First-principles data

crystal & space group & method & result \\
\hline
LiBaAs & P-6m2 & r2SCAN+D3(BJ) & cell volume V (3 atoms) 80.40 Å³; volume per atom 26.80 Å³ \\
BaRh₃Zn₂ & P6/mmm, No. 191 & DFT-r2SCAN & cell volume 108.4 Å³; number of formula units Z 1; volume per atom 18.07 Å³ \\
BaMnPBi & I4/mmm, No. 139 & DFT-PBEsol & unit cell volume (16 atoms) 418.8 Å³; volume per atom 26.17 Å³ \\
wurtzite lithium chloride & - & vdW-DF-cx & cell volume V (Z = 2) 85.71 Å³ \\
Mn₅Co₆Si & Immm, No. 71 & DFT-PBEsol & unit cell volume 263.2 Å³; number of formula units Z 2; volume per atom 10.97 Å³ \\
Ca₂Hf₂Si₂C & I4/mmm, No. 139 & DFT-r2SCAN & volume of the conventional unit cell (14 atoms) 297.4 Å³ \\
ZnGaPS & R3m, No. 160 & DFT-HSE06 & volume of the unit cell (hexagonal axes) 243.0 Å³; number of formula units Z 3 \\
MgNiAs & Pnma, No. 62 & DFT-r2SCAN & cell volume V (12 atoms) 187.8 Å³ \\
Ra₂MgMoO₆ & R3̄m, No. 166 & r2SCAN+rVV10 & volume of the unit cell (hexagonal axes) 862.2 Å³; number of formula units Z 6 \\
RuCuZn₂ & Fm3̄m, No. 225 & DFT-PBEsol & unit-cell volume (16 atoms) 204.6 Å³; volume per atom 12.79 Å³ \\
Cu3InO3 & P63/mmc & DFT-r2SCAN & unit-cell volume (14 atoms) 210.1 Å³; volume per atom 15.01 Å³ \\
HfCuSi & P6₃/mmc, No. 194 & r2SCAN+rVV10 & conventional cell volume 90.69 Å³; number of atoms in the cell 6; volume per atom 15.12 Å³ \\
LaVN₂ & P4/mmm, No. 123 & DFT-PBE & volume of the conventional unit cell (4 atoms) 55.04 Å³ \\
LaRh₂In₂B & P4/mmm, No. 123 & DFT-PBEsol & unit cell volume (Z = 1) 110.7 Å³ \\
Zn₃Al & C2/m, No. 12 & DFT-HSE06 & unit cell volume 125.5 Å³; number of formula units Z 2; volume per atom 15.69 Å³ \\
LaMgBeH₇ & P1, No. 1 & r2SCANh & cell volume V 101.9 Å³; number of atoms in the cell 10; volume per atom 10.19 Å³ \\
ilmenite-type zinc metastannate & - & DFT-PBE & volume of the conventional unit cell (hexagonal axes, Z = 6) 358.0 Å³ \\
BiTaO₄ (bismuth tantalate) & I4₁/a, No. 88 & PET-OMAD-S (machine-learned potential) & cell volume V (24 atoms) 316.4 Å³ \\
TaNb2As & I-4 & DFT-r2SCAN & conventional cell volume 553.6 Å³; number of atoms in the cell 32 \\
HfMoSi & P3m1, No. 156 & DFT-PBEsol & conventional cell volume (3 atoms) 52.16 Å³ \\
Nb10Ge7 & P-31m & DFT-r2SCAN & volume of the unit cell (17 atoms) 284.4 Å³; volume per atom 16.73 Å³ \\
Ni₂TiAl & Fm3̄m, No. 225 & MS2 & cell volume 199.4 Å³; number of formula units Z 4; volume per atom 12.46 Å³ \\
TaNiGa & P6̄2m, No. 189 & DFT-r2SCAN & unit-cell volume 126.5 Å³; number of formula units Z 3 \\
MgNiP & P4/nmm & OFR2 & volume of the unit cell (Z = 2) 82.95 Å³ \\
CoIn4 & P4/mmm & r2SCAN+rVV10 & conventional cell volume 113.0 Å³; number of formula units Z 1 \\
Ga₄B₃As₇ & R3, No. 146 & DFT-PBEsol & unit cell volume (hexagonal axes, Z = 3) 768.9 Å³ \\
BaAu₂F₈ & I4̄, No. 82 & DFT-r2SCAN & conventional cell volume (44 atoms) 719.4 Å³ \\
Cu₃Al₅ & P2/m, No. 10 & HSE12s+SOC & unit-cell volume 116.1 Å³; number of formula units Z 1 \\
C₁₂H₈AgN₅O₃ & C2, No. 5 & r2SCAN+D3(BJ) & volume of the unit cell 618.0 Å³; number of atoms in the cell 58 \\
Sc3PtCu2In3 & P-62m & DFT-r2SCAN & unit cell volume (9 atoms) 171.1 Å³ \\
CeCuBi & F4̄3m, No. 216 & DFT-PBE & cell volume (Z = 4) 308.8 Å³ \\
NiPd₅Si₃ & Amm2, No. 38 & DFT-r2SCAN & unit cell volume (Z = 2) 246.1 Å³; volume per atom 13.67 Å³ \\